DFT results

DFT (LDA) run on CaAg₂Ga₃ (space group P6/mmm), lattice parameters set to SrAg₂Ga₃ values finished: density of states within about 0.2 eV of the Fermi level = 0.308 states/eV per atom
DFT (r2SCAN) run on Nb5Ni2 (space group I4/mmm), at 4 GPa finished: density of states within about 0.2 eV of the Fermi level = 0.962 states/eV per atom
DFT-PBEsol run on MnNb (space group Pm3̄m) finished: density of states within about 0.2 eV of the Fermi level = 0.355 states/eV per atom, mean Fermi velocity = 6.052 10⁵ m/s, shear modulus (Hill average) = 96.13 GPa, Young's modulus (Hill average) = 254.5 GPa, elastic constant C11 = 459.8 GPa, elastic constant C12 = 130.9 GPa
SCAN run on Rh₂ZnGe (space group P4/mmm) finished: density of states within about 0.2 eV of the Fermi level = 0.363 states/eV per atom, mean Fermi velocity = 4.751 10⁵ m/s
DFT (r2SCAN) run on TiTaW₂Mo₄ (space group P4/mmm) finished: density of states within about 0.2 eV of the Fermi level = 0.552 states/eV per atom
r2SCAN+rVV10+SOC run on Zr₃Au₂Cd (space group P4/mmm), lattice parameters set to Zr₃Au₂In values finished: density of states within about 0.2 eV of the Fermi level = 1.064 states/eV per atom
DFT (r2SCAN) run on InB3SbAs3 (space group Pm) finished: density of states within about 0.2 eV of the Fermi level = 0.020 states/eV per atom
DFT-PBEsol run on TaTiCo2 (space group P4/mmm), -1.5% uniaxial strain along [001] finished: density of states within about 0.2 eV of the Fermi level = 1.364 states/eV per atom, mean Fermi velocity = 3.133 10⁵ m/s, energy relative to the unstrained cell = 0.551 meV/atom, uniaxial stress, positive in tension = -0.804 GPa